First-principles data

Compound; Symmetry; Case; Functional; Result
C1 Fe2 Ga2 Y1; P4/mmm; -; LDA; softest optical mode frequency at q = 0 (negative if unstable) 132.3 1/cm
As2 Au1 In3 Te2; P-4m2; 8 GPa; PBEsol+D4; softest optical mode frequency at q = 0 (negative if unstable) -29.69 1/cm
Ru3 W1; P4/mmm; -; HSE06; softest optical mode frequency at q = 0 (negative if unstable) 86.23 1/cm
KCu3O2; P-3m1; -; MACE-MPA-0 (machine-learned potential); softest optical mode frequency at q = 0 (negative if unstable) 27.04 1/cm
Ba3OS2; P-3m1; +1.6% uniaxial strain along [1-100]; HSE06; softest optical mode frequency at q = 0 (negative if unstable) 20.87 1/cm
LiHfCu4; F-43m; -; HSE06; softest optical mode frequency at q = 0 (negative if unstable) 97.28 1/cm
Bi1 La1 Ni1; F-43m; [001]–[110] shear strain: +2.4%; r2SCAN; softest optical mode frequency at q = 0 (negative if unstable) 99.66 1/cm
Ba1 Se6 Ta2; P-31m; -; PBEsol; softest optical mode frequency at q = 0 (negative if unstable) -56.79 1/cm
Hf1 Te6 Ti1 Zr1; P3m1; -; r2SCAN+D3(BJ); softest optical mode frequency at q = 0 (negative if unstable) 20.00 1/cm
dihafnium nitride (Hf2N); I4_1/amd; with the lattice vectors of Ti2N; SevenNet-0 (machine-learned potential); softest optical mode frequency at q = 0 (negative if unstable) 103.0 1/cm
Bi2 O1 Pb4; I4/mmm; -; MACE-MPA-0 (machine-learned potential); softest optical mode frequency at q = 0 (negative if unstable) -141.4 1/cm
L12 trinickel silicide; -; [110]–[001] shear strain: +2.25%; r2SCAN; softest optical mode frequency at q = 0 (negative if unstable) 206.6 1/cm
CsScS2; P63/mmc; at 1.5 GPa; r2SCAN+D3(BJ)-ATM; "softest optical mode frequency at q = 0 (negative if unstable) 52.79 1/cm; mean clamped-ion dielectric constant 5.446; zero-frequency electronic refractive index (directional average) 2.334; optical anisotropy Δn (ne − no) -0.188"
Ge1 Ni1 Ta1; P-62m; -; SevenNet-0 (machine-learned potential); softest optical mode frequency at q = 0 (negative if unstable) 54.03 1/cm
Al1 Ca4 In1 La2 O2; I4/mmm; -; HSE06; softest optical mode frequency at q = 0 (negative if unstable) -25.16 1/cm
Au1 Pt5; P4/mmm; under biaxial strain of +2.4% in the (001) plane, other dimensions fixed; HSE06; softest optical mode frequency at q = 0 (negative if unstable) 25.29 1/cm